According to r2SCAN+rVV10 with HSE06 band edges, Pm on In's site in InAl4Sb5 (Imm2) has an unpaired electron count excluding 4f shells at charge 0 of 0.00 and an unpaired electron count excluding 4f shells at charge -1 of 1.

At the r2SCAN with HSE06 band edges level, V_Tb in B1 O9 Tb3 W1 (P6_3) (remark: further charges may be stable) shows an unpaired electron count excluding 4f shells at charge +2 of 1, an unpaired electron count excluding 4f shells at charge +1 of 0.00, an unpaired electron count excluding 4f shells at charge -1 of 0.00, an unpaired electron count excluding 4f shells at charge -2 of 1 and an unpaired electron count excluding 4f shells at charge -3 of 0.00.